First-principles data

DFT-r2SCAN predicts that orthorhombic Tl3Fe2S4 (space group Pnma, no. 62) has an energy above hull of 0.0 meV/atom, a cohesive energy of 3.60 eV/atom, a density of 6.26 g/cm³ and a formation energy with spin-orbit coupling of -0.507 eV/atom.

DFT-r2SCAN predicts that La2Ni5Si4 (space group Fmmm) has a plasma frequency of 3.75 eV, a rms Fermi velocity of 3.45 ×10⁵ m/s, a resistivity times mean free path of 12.7 ×10⁻¹⁶ Ω m², a lowest plasma frequency of 3.44 eV, a highest plasma frequency of 4.22 eV and a resistivity times mean free path along best axis of 9.91 ×10⁻¹⁶ Ω m².